amorphous Ta57Bi43 oxide
functional: r2SCAN+rVV10
remark: a learned potential made the glass
mass density ρ$_{m}$: 8.29 g/cc

SrRhSn$_{4}$ in Cmcm
functional: r2SCAN+rVV10
crystallographic density D$_{x}$: 7.46 g/cc
energy relative to competing phases: 26 meV atom⁻¹
atomization energy per atom: 4.07 eV atom⁻¹
density of states at the Fermi level: 0.40 per eV per atom

amorphous Ge8Se92
functional: r2SCAN+rVV10
remark: a learned potential made the glass
dens.: 4.194 g/cc
elastic modulus (E): 11.900 GPa
mean coordination number: 2.160
bond length (mean): 2.365 Å
E$_{form}$: 0.018 eV atom⁻¹

CaHg$_{2}$O$_{3}$ in Cmcm
functional: r2SCAN
crystallographic density D$_{x}$: 8.17 g/cc
energy relative to competing phases: 27 meV atom⁻¹
atomization energy per atom: 3.31 eV atom⁻¹

orthorhombic Mn$_{2}$B in Fddd
functional: r2SCAN
crystallographic density D$_{x}$: 7.29 g/cc
energy relative to competing phases: 37 meV atom⁻¹
atomization energy per atom: 4.49 eV atom⁻¹
density of states at the Fermi level: 0.22 per eV per atom
expt.: density = 7.19 g/cm³ (orthorhombic, FeCrB type, single crystal, X-ray diffraction)

CdInPS in P3m1
functional: r2SCAN
crystallographic density D$_{x}$: 4.70 g/cc
energy relative to competing phases: 12 meV atom⁻¹
atomization energy per atom: 3.03 eV atom⁻¹

ZnAl$_{2}$B$_{2}$ON$_{4}$ in P2$_{1}$
functional: r2SCAN
crystallographic density D$_{x}$: 3.54 g/cc
energy relative to competing phases: 180 meV atom⁻¹
atomization energy per atom: 5.68 eV atom⁻¹

SnNbPt$_{2}$Se$_{8}$ in P2/m
functional: r2SCAN+rVV10
crystallographic density D$_{x}$: 7.266 g/cc
mean distance to the closest neighbouring atom: 2.551 Å
cell length a: 6.425 Å
lattice constant b: 3.702 Å
c lattice constant: 11.85 Å
cell angle beta (conventional cell): 90.33 °

Cs$_{8}$H$_{3}$O in R-3m
functional: r2SCAN+rVV10
crystallographic density D$_{x}$: 3.04 g/cc
energy relative to competing phases: 30 meV atom⁻¹
atomization energy per atom: 1.78 eV atom⁻¹

RaSr$_{7}$Al$_{12}$O$_{24}$Se$_{2}$ in R3m
functional: r2SCAN
crystallographic density D$_{x}$: 3.46 g/cc
energy relative to competing phases: 10 meV atom⁻¹
atomization energy per atom: 6.06 eV atom⁻¹

Zr3Te2 in I4/mmm
functional: r2SCAN+D4
crystallographic density D$_{x}$: 6.75 g/cc
energy relative to competing phases: 37 meV atom⁻¹
density of states at the Fermi level: 0.37 per eV per atom

Cs4Pd2Te3Se in C2/m, Cm order with 0% unlike pairs
functional: HSE06
crystallographic density D$_{x}$: 5.387 g/cc
mean distance to the closest neighbouring atom: 2.925 Å
cell length a: 14.05 Å
lattice constant b: 8.052 Å
c lattice constant: 13.15 Å
cell angle beta (conventional cell): 90.37 °